r2SCAN run on Ge₃WN₆ (Pm) finished: cell volume = 742.2 Å³, number of formula units Z = 6
r2SCAN+U run on SrRuO(O₂)₂ (P4/mcc) finished: cell volume (14 atoms) = 170.1 Å³
PBEsol run on BaSeS (Cc) finished: cell volume (Z = 4) = 367.1 Å³, volume per atom = 30.59 Å³
LDA run on Al₂NP (Pmn2₁) finished: cell volume (8 atoms) = 113.4 Å³, volume per atom = 14.18 Å³
r2SCAN run on Ba₂AlNbO₆ (P3̄m1) finished: cell volume (Z = 3) = 393.9 Å³
WC run on ZrCoAs (F-43m) finished: cell volume = 192.8 Å³, number of atoms in the cell = 12
WC run on BaPtSn (P6̄m2) finished: cell volume (Z = 1) = 85.06 Å³, volume per atom = 28.35 Å³
PBEsol run on Mn3SeO8 (P2) (remark: not the ground state) finished: cell volume (Z = 1) = 114.8 Å³
MACE-MPA-0 (machine-learned potential) run on CsNa₂ (P6₃/mmc) finished: cell volume (Z = 4) = 691.5 Å³
PBEsol run on Ca₄Mg₆Zn₃In (P1) finished: cell volume (14 atoms) = 342.3 Å³
PBEsol run on KAu₅ (P6/mmm) finished: cell volume (6 atoms) = 124.7 Å³
PET-MAD-S 1.6 (machine-learned potential) run on Pb₃Si₃Sb₈ (Pm) finished: cell volume (Z = 1) = 458.5 Å³